* ScP3O9 [Cc], electrons: HSE06 with spin–orbit coupling (remark: The electrons are so heavy that they may hop rather than move in bands, which the calculation assumes) S (600 K, doping 1e+18 cm⁻³) -769 μV K⁻¹, S (600 K, doping 1e+19 cm⁻³) -570 μV K⁻¹, S (600 K, doping 1e+20 cm⁻³) -372 μV K⁻¹, S (600 K, doping 1e+21 cm⁻³) -177 μV K⁻¹
* GaAs, interstitial zirconium diffusion, q = +1, unpaired electrons: 3: DFT (r2SCAN) (remark: If the spin changes on the way, to 1 unpaired electrons, the barrier in r2SCAN could be as low as 1.26 eV) barrier to long-range migration in three dimensions 2.08 eV
* SrMgZnSn2 [P4/nmm, No. 129]: DFT (r2SCAN) Sr 4d partial density of states at the Fermi level per eV per Sr atom 0.20, Zn 3d partial density of states at the Fermi level per eV per Zn atom 0.011, Sn 5s partial density of states at the Fermi level per eV per Sn atom 0.044, Sn 5p partial density of states at the Fermi level per eV per Sn atom 0.39
* Ba2HgAs2 [Cmc2_1, No. 36], -1.6% isotropic strain within the (001) plane: M08-SO calculated E_g 1.8 eV
* CuGa3P2Se2 [P-4m2, No. 115]: DFT (r2SCAN) bulk modulus 78 GPa
* Sc3MoN4 [P2/c, No. 13]: DFT (r2SCAN) density 5.46 g cm⁻³
* KY(NH2)4 [C2/c, No. 15]: hybrid DFT (HSE06) calculated E_g 4.2 eV
* rhombohedral PuGa3: DFT (r2SCAN) plutonium 6d occupation number per atom 2.8, E_F-referenced center of mass of the occupied Pu 6d partial DOS -2.91 eV, plutonium 5f occupation number per atom 5.3, E_F-referenced center of mass of the occupied Pu 5f partial DOS -0.97 eV, gallium 4s occupation number per atom 1.0, E_F-referenced center of mass of the occupied Ga 4s partial DOS -5.82 eV
* Pt8Cu2In [C2/m]: DFT (r2SCAN) V_zz(Cu) 1.08 ×10²¹ V/m², EFG asymmetry (Cu) 0.97, absolute value of eQV_zz/h at the copper nucleus 5.76 MHz, highest zero-field quadrupole resonance frequency of the Cu nuclei 3.30 MHz, V_zz(In) 3.26 ×10²¹ V/m², EFG asymmetry (In) 0.19
* Sr3Pd2P4 [C2/m, No. 12]: DFT (r2SCAN) elastic tensor component C46 -3.4 GPa
* C13H17NO3 [P-1, No. 2]: r²SCAN+rVV10 average C Bader charge 0.26 e, average H Bader charge 0.10 e, average O Bader charge -1.25 e, average N Bader charge -1.35 e
* Ra2AmSbO6 [R-3m, No. 166]: hybrid DFT (HSE06) calculated E_g 2.7 eV
* Na2S·5H2O [Cmcm], (010) surface: DFT (r2SCAN) specific surface energy 0.4 J m⁻²
* La2CuZn2 [C2/m]: DFT (r2SCAN) bandwidth of hyperbolic dispersion 0.00 eV, mean interband ε″ (800–2500 nm) 50
* C13H9CuN3O3S2 [P-1, No. 2]: r²SCAN+rVV10 closest C–H contact distance 1.08 Å, closest C–N contact distance 1.17 Å, minimum C–C interatomic distance 1.39 Å, closest O–S contact distance 1.45 Å, closest C–S contact distance 1.62 Å, closest Cu–N contact distance 1.91 Å
* Ti3Ru [Immm, No. 71]: DFT (r2SCAN) Drude plasma energy ħΩ_p 3.94 eV, Fermi-surface rms average of v_F 3.00 ×10⁵ m/s, interconnect figure of merit ρλ 10.2 ×10⁻¹⁶ Ω m², lowest Drude plasma frequency 3.56 eV, maximum plasma frequency 4.48 eV, ρ_0λ along the best axis 7.47 ×10⁻¹⁶ Ω m²